SnGaSr (P6_3/mmc), CB electrons by r2SCAN + SOC (remark: The undoped crystal's own electrons and holes change the coefficient by 10 μV/K or more up to 10²¹ per cm³ at 300 K, up to 10²¹ at 600 K and up to 10²¹ at 900 K, and the second set's often at heavier doping and lower temperature too. Those values hang on the overlap, and on giving electrons and holes the same relaxation time. r2SCAN can close a real gap. HSE06 gives these bands no gap) -> Seebeck coefficient at 600 K (doping 1e+18 per cm³) -24 μV/K, Seebeck coefficient at 600 K (doping 1e+19 per cm³) -24 μV/K, Seebeck coefficient at 600 K (doping 1e+20 per cm³) -25 μV/K, Seebeck coefficient at 600 K (doping 1e+21 per cm³) -33 μV/K
double perovskite NbLa2LiO6, CB electrons by HSE06 + SOC -> Seebeck coefficient at 600 K (doping 1e+18 per cm³) -748 μV/K, Seebeck coefficient at 600 K (doping 1e+19 per cm³) -550 μV/K, Seebeck coefficient at 600 K (doping 1e+20 per cm³) -353 μV/K, Seebeck coefficient at 600 K (doping 1e+21 per cm³) -166 μV/K
fluorite-type SrCl2 (Fm-3m), holes by HSE06 + SOC -> Seebeck coefficient at 600 K (doping 1e+18 per cm³) 753 μV/K, Seebeck coefficient at 600 K (doping 1e+19 per cm³) 555 μV/K, Seebeck coefficient at 600 K (doping 1e+20 per cm³) 358 μV/K, Seebeck coefficient at 600 K (doping 1e+21 per cm³) 170 μV/K
Mg2ZnO3 (P-3m1), holes by HSE06 + SOC -> Seebeck coefficient at 600 K (doping 1e+18 per cm³) 799 μV/K, Seebeck coefficient at 600 K (doping 1e+19 per cm³) 601 μV/K, Seebeck coefficient at 600 K (doping 1e+20 per cm³) 405 μV/K, Seebeck coefficient at 600 K (doping 1e+21 per cm³) 225 μV/K
MoCu2Se4 (I-42m), CB electrons by r2SCAN + SOC (remark: The undoped crystal's own electrons and holes change the coefficient by 10 μV/K or more up to 10¹⁹ per cm³ at 900 K, and the second set's often at heavier doping and lower temperature too. Those values hang on the gap, and on giving electrons and holes the same relaxation time. r2SCAN usually makes a gap too narrow. HSE06 gives these bands a gap of 1.51 eV) -> Seebeck coefficient at 600 K (doping 1e+18 per cm³) -736 μV/K, Seebeck coefficient at 600 K (doping 1e+19 per cm³) -539 μV/K, Seebeck coefficient at 600 K (doping 1e+20 per cm³) -343 μV/K, Seebeck coefficient at 600 K (doping 1e+21 per cm³) -163 μV/K
AlCdCuTe3 (Cm), positive charge carriers (holes) by r2SCAN + SOC (remark: The undoped crystal's own electrons and holes change the coefficient by 10 μV/K or more up to 10¹⁸ per cm³ at 900 K, and the second set's often at heavier doping and lower temperature too. Those values hang on the gap, and on giving electrons and holes the same relaxation time. r2SCAN usually makes a gap too narrow. HSE06 gives these bands a gap of 1.36 eV) -> Seebeck coefficient at 600 K (doping 1e+18 per cm³) 557 μV/K, Seebeck coefficient at 600 K (doping 1e+19 per cm³) 362 μV/K, Seebeck coefficient at 600 K (doping 1e+20 per cm³) 188 μV/K, Seebeck coefficient at 600 K (doping 1e+21 per cm³) 59 μV/K
beta-PrZnPO (R-3m), electrons by r2SCAN + SOC -> Seebeck coefficient at 600 K (doping 1e+18 per cm³) -690 μV/K, Seebeck coefficient at 600 K (doping 1e+19 per cm³) -492 μV/K, Seebeck coefficient at 600 K (doping 1e+20 per cm³) -295 μV/K, Seebeck coefficient at 600 K (doping 1e+21 per cm³) -110 μV/K
Na2BaMg(PO4)2 (P-3), holes by r2SCAN + SOC -> Seebeck coefficient at 600 K (doping 1e+18 per cm³) 841 μV/K, Seebeck coefficient at 600 K (doping 1e+19 per cm³) 643 μV/K, Seebeck coefficient at 600 K (doping 1e+20 per cm³) 444 μV/K, Seebeck coefficient at 600 K (doping 1e+21 per cm³) 246 μV/K
eta-Ta2N3 (Pnma), electrons by HSE06 + SOC -> Seebeck coefficient at 600 K (doping 1e+18 per cm³) 11 μV/K, Seebeck coefficient at 600 K (doping 1e+19 per cm³) 11 μV/K, Seebeck coefficient at 600 K (doping 1e+20 per cm³) 12 μV/K, Seebeck coefficient at 600 K (doping 1e+21 per cm³) 14 μV/K
Ti3ZrSr4O12 (Pmmm), positive charge carriers (holes) by r2SCAN + SOC -> Seebeck coefficient at 600 K (doping 1e+18 per cm³) 793 μV/K, Seebeck coefficient at 600 K (doping 1e+19 per cm³) 595 μV/K, Seebeck coefficient at 600 K (doping 1e+20 per cm³) 397 μV/K, Seebeck coefficient at 600 K (doping 1e+21 per cm³) 204 μV/K
Ruddlesden-Popper Sr2ZrO4 (I4/mmm), electrons by r2SCAN + SOC -> Seebeck coefficient at 600 K (doping 1e+18 per cm³) -587 μV/K, Seebeck coefficient at 600 K (doping 1e+19 per cm³) -388 μV/K, Seebeck coefficient at 600 K (doping 1e+20 per cm³) -192 μV/K, Seebeck coefficient at 600 K (doping 1e+21 per cm³) -37 μV/K
Sr3TeSe2 (P-3m1), CB electrons by r2SCAN + SOC -> Seebeck coefficient at 600 K (doping 1e+18 per cm³) -578 μV/K, Seebeck coefficient at 600 K (doping 1e+19 per cm³) -381 μV/K, Seebeck coefficient at 600 K (doping 1e+20 per cm³) -193 μV/K, Seebeck coefficient at 600 K (doping 1e+21 per cm³) -58 μV/K
PbS (Cmcm), electrons by r2SCAN + SOC (remark: The undoped crystal's own electrons and holes change the coefficient by 10 μV/K or more up to 10¹⁸ per cm³ at 900 K, and the second set's often at heavier doping and lower temperature too. Those values hang on the gap, and on giving electrons and holes the same relaxation time. r2SCAN usually makes a gap too narrow. HSE06 gives these bands a gap of 1.29 eV) -> Seebeck coefficient at 600 K (doping 1e+18 per cm³) -630 μV/K, Seebeck coefficient at 600 K (doping 1e+19 per cm³) -433 μV/K, Seebeck coefficient at 600 K (doping 1e+20 per cm³) -244 μV/K, Seebeck coefficient at 600 K (doping 1e+21 per cm³) -89 μV/K
SrY2O4 (Fd-3m), holes by HSE06 + SOC -> Seebeck coefficient at 600 K (doping 1e+18 per cm³) 795 μV/K, Seebeck coefficient at 600 K (doping 1e+19 per cm³) 597 μV/K, Seebeck coefficient at 600 K (doping 1e+20 per cm³) 399 μV/K, Seebeck coefficient at 600 K (doping 1e+21 per cm³) 202 μV/K
SnGa4O8 (C2/m), CB electrons by r2SCAN + SOC -> Seebeck coefficient at 600 K (doping 1e+18 per cm³) -420 μV/K, Seebeck coefficient at 600 K (doping 1e+19 per cm³) -228 μV/K, Seebeck coefficient at 600 K (doping 1e+20 per cm³) -78 μV/K
stannite CdCu2SiTe4 (I-42m), positive charge carriers (holes) by HSE06 + SOC -> Seebeck coefficient at 600 K (doping 1e+18 per cm³) 534 μV/K, Seebeck coefficient at 600 K (doping 1e+19 per cm³) 338 μV/K, Seebeck coefficient at 600 K (doping 1e+20 per cm³) 162 μV/K, Seebeck coefficient at 600 K (doping 1e+21 per cm³) 62 μV/K